First-principles data

Ba5Bi2O2 (space group P4/mmm), holes; HSE06 + spin-orbit coupling; largest ratio of power factor to scattering time at room temperature 2.4 ×10¹⁰ W/(m K² s); largest ratio of power factor to scattering time at 600 K 8.0 ×10¹⁰ W/(m K² s); largest ratio of power factor to scattering time at 900 K 14 ×10¹⁰ W/(m K² s)
WGe2 (space group Pnma), mobile electrons; r²SCAN + spin-orbit coupling (remark: The undoped crystal's own electrons and holes change the coefficient by 10 μV/K or more up to 10²⁰ per cm³ at 300 K, up to 10²¹ at 600 K and up to 10²¹ at 900 K, and the second set's often at heavier doping and lower temperature too. Those values, of which some even have their sign reversed, hang on the overlap, and on giving electrons and holes the same relaxation time. HSE06 gives these bands no gap); largest ratio of power factor to scattering time at room temperature 1.4 ×10¹⁰ W/(m K² s); largest ratio of power factor to scattering time at 600 K 4.9 ×10¹⁰ W/(m K² s); largest ratio of power factor to scattering time at 900 K 8.8 ×10¹⁰ W/(m K² s)
SrZrSe3 (space group Pnma), holes in the valence band; HSE06 + spin-orbit coupling; largest ratio of power factor to scattering time at room temperature 2.9 ×10¹⁰ W/(m K² s); largest ratio of power factor to scattering time at 600 K 8.3 ×10¹⁰ W/(m K² s); largest ratio of power factor to scattering time at 900 K 16 ×10¹⁰ W/(m K² s)
AgMg2GaTe4 (space group I-42m), electrons; HSE06 + spin-orbit coupling; maximum S²σ/τ at room temperature for abs(S) ≥ 100 μV/K 5.4 ×10¹⁰ W/(m K² s)